DFT results

| Formula | Space group | Method | Remark | Result |
|---|---|---|---|---|
| orthorhombic LaO(OH) | Pmn21, no. 31 | r2SCAN+D4 | - | magnetic moment 0.00 μB per formula unit |
| rhombohedral BaSrOsRhO6 | R3, no. 146 | WC | another spin order may be lower | net magnetic moment 2.68 μB per formula unit |
| trigonal Fe2Ga3 | P-3m1, no. 164 | DFT-r2SCAN | the magnetic order is undecided | net moment per formula unit 0.00 μB |
| orthorhombic LaPd2Te2 | Pnma, no. 62 | DFT-r2SCAN | - | magnetic moment 0.00 μB per formula unit |
| trigonal Ti15S28 | P312, no. 149 | r2SCAN+D4 | - | net magnetic moment 0.00 μB per formula unit |
| Na2MgZnP2 | Pna21 | DFT-r2SCAN | - | total spin moment 0.00 μB/formula unit |
| Ca3AuGe3 | Pmmn | DFT-r2SCAN | - | total magnetization per formula unit 0.00 μ_B |
| La3Bi2Te3 | I4/mmm | r2SCAN+rVV10 | - | total spin moment 0.00 μB per formula unit |
| orthorhombic PdNi | Pmmn, no. 59 | DFT-r2SCAN | another spin order may be lower | net magnetic moment 1.11 μB per formula unit |
| Fe2Co4SbSi | R-3m | DFT-PBE | another spin order may be lower | net magnetic moment 9.61 μB per formula unit |
| orthorhombic In11RhMo12O48 | Cmmm, no. 65 | r2SCAN+U | the magnetic order is undecided | total spin moment 0.00 μB/formula unit |
| rhombohedral ZnFeO3 | R3, no. 146 | r2SCAN+U | - | net magnetic moment 4.0 μB/formula unit |
| 2H-CdI2 | - | r2SCAN+rVV10 | - | total spin moment 0.00 μB per formula unit |
| hexagonal MoCu3Co2 | P-6m2, no. 187 | mBEEF | another spin order may be lower | magnetic moment 3.92 μB per formula unit |
| tetragonal SrCoSO2 | P4/mmm, no. 123 | DFT (LDA) | another spin order may be lower | magnetic moment 2.47 μB/formula unit |
| orthorhombic AlTaO4 | Pbcn, no. 60 | DFT-r2SCAN | - | net magnetic moment 0.00 μB per formula unit |